r2SCAN+D4 predicts that SrGa2Se4 (space group I422, no. 97) has a unit cell volume of 371.4 Å³ and a number of atoms in the cell of 14. GGA-PBEsol predicts that CaBr2 (space group Fm-3m, no. 225) has a unit cell volume of 350.3 Å³ and a number of atoms in the cell of 12.